First-principles data

Ag2PO3F [C2/c, no. 15] by r2SCAN + spin-orbit coupling (remark: The undoped crystal's own electrons and holes change the coefficient by 10 μV/K or more up to 10¹⁸ per cm³ at 900 K, and the second set's often at heavier doping and lower temperature too. Those values hang on the gap, and on giving electrons and holes the same relaxation time. r2SCAN usually makes a gap too narrow. HSE06 gives these bands a gap of 2.65 eV; The holes are so heavy that they may hop rather than move in bands, which the calculation assumes) => undoped Seebeck coefficient with scattering by density of states (900 K) -724 μV/K
ZnAs2 [P21/c] by r2SCAN + spin-orbit coupling (remark: The undoped crystal's own electrons and holes change the coefficient by 10 μV/K or more up to 10¹⁸ per cm³ at 600 K and up to 10¹⁹ at 900 K, and the second set's often at heavier doping and lower temperature too. Those values hang on the gap, and on giving electrons and holes the same relaxation time. r2SCAN usually makes a gap too narrow. HSE06 gives these bands a gap of 0.91 eV) => undoped Seebeck coefficient with scattering by density of states (300 K) -788 μV/K, undoped Seebeck coefficient with scattering by density of states (600 K) -393 μV/K, undoped Seebeck coefficient with scattering by density of states (900 K) -248 μV/K
Ca4SbPO [I4mm, no. 107] by r2SCAN + spin-orbit coupling => undoped Seebeck coefficient with scattering by density of states (900 K) -576 μV/K
YNiSb [F-43m, no. 216] by r2SCAN + spin-orbit coupling (remark: The undoped crystal's own electrons and holes change the coefficient by 10 μV/K or more up to 10¹⁹ per cm³ at 600 K and up to 10²⁰ at 900 K, and the second set's often at heavier doping and lower temperature too. Those values hang on the gap, and on giving electrons and holes the same relaxation time. HSE06 gives these bands a gap of 0.39 eV) => undoped Seebeck coefficient with scattering by density of states (300 K) 552 μV/K, undoped Seebeck coefficient with scattering by density of states (600 K) 270 μV/K, undoped Seebeck coefficient with scattering by density of states (900 K) 169 μV/K
CaAu2GeSe4 [I222, no. 23] by HSE06 + spin-orbit coupling => undoped Seebeck coefficient with scattering by density of states (900 K) -198 μV/K
CuScTe2 [R3m, no. 160] by r2SCAN + spin-orbit coupling (remark: The undoped crystal's own electrons and holes change the coefficient by 10 μV/K or more up to 10¹⁹ per cm³ at 300 K, up to 10²⁰ at 600 K and up to 10²⁰ at 900 K, and the second set's often at heavier doping and lower temperature too. Those values, of which some even have their sign reversed, hang on the overlap, and on giving electrons and holes the same relaxation time. r2SCAN can close a real gap. HSE06 gives these bands a gap of 0.40 eV) => undoped Seebeck coefficient with scattering by density of states (300 K) 56 μV/K, undoped Seebeck coefficient with scattering by density of states (600 K) 65 μV/K, undoped Seebeck coefficient with scattering by density of states (900 K) 65 μV/K
CuAlOSe [P4/nmm] by HSE06 + spin-orbit coupling => undoped Seebeck coefficient with scattering by density of states (300 K) -43 μV/K, undoped Seebeck coefficient with scattering by density of states (600 K) -37 μV/K, undoped Seebeck coefficient with scattering by density of states (900 K) -27 μV/K
Ba4P2O [Cmce, no. 64] by r2SCAN + spin-orbit coupling (remark: The undoped crystal's own electrons and holes change the coefficient by 10 μV/K or more up to 10¹⁸ per cm³ at 900 K, and the second set's often at heavier doping and lower temperature too. Those values hang on the gap, and on giving electrons and holes the same relaxation time. r2SCAN usually makes a gap too narrow. HSE06 gives these bands a gap of 1.58 eV) => undoped Seebeck coefficient with scattering by density of states (900 K) -687 μV/K
TmAgTe2 [P-421m, no. 113] by hybrid DFT (HSE06) => undoped Seebeck coefficient with scattering by density of states (900 K) 540 μV/K
CaLaON [P4/mmm] by r2SCAN + spin-orbit coupling (remark: The undoped crystal's own electrons and holes change the coefficient by 10 μV/K or more up to 10¹⁹ per cm³ at 600 K and up to 10²⁰ at 900 K, and the second set's often at heavier doping and lower temperature too. Those values, of which some even have their sign reversed, hang on the gap, and on giving electrons and holes the same relaxation time. r2SCAN usually makes a gap too narrow. HSE06 gives these bands a gap of 0.90 eV) => undoped Seebeck coefficient with scattering by density of states (300 K) -277 μV/K, undoped Seebeck coefficient with scattering by density of states (600 K) -205 μV/K, undoped Seebeck coefficient with scattering by density of states (900 K) -166 μV/K
Cu2CdSiSe2S2 [Fmm2, no. 42] by r2SCAN + spin-orbit coupling (remark: The undoped crystal's own electrons and holes change the coefficient by 10 μV/K or more up to 10¹⁸ per cm³ at 900 K, and the second set's often at heavier doping and lower temperature too. Those values hang on the gap, and on giving electrons and holes the same relaxation time. r2SCAN usually makes a gap too narrow. HSE06 gives these bands a gap of 1.86 eV) => undoped Seebeck coefficient with scattering by density of states (600 K) -889 μV/K, undoped Seebeck coefficient with scattering by density of states (900 K) -570 μV/K
AgAuAl2O4 [P-6m2, no. 187] by r2SCAN + spin-orbit coupling (remark: The undoped crystal's own electrons and holes change the coefficient by 10 μV/K or more up to 10¹⁸ per cm³ at 600 K and up to 10¹⁹ at 900 K, and the second set's often at heavier doping and lower temperature too. Those values hang on the gap, and on giving electrons and holes the same relaxation time. r2SCAN usually makes a gap too narrow. HSE06 gives these bands a gap of 1.36 eV) => undoped Seebeck coefficient with scattering by density of states (600 K) -484 μV/K, undoped Seebeck coefficient with scattering by density of states (900 K) -327 μV/K